Compound	Case	Functional	Remark	Energy barrier for migration in three dimensions [eV]
tetragonal SrTiO3	interstitial B diffusion, q = +3	HSE06	this method missed its lab check	1.88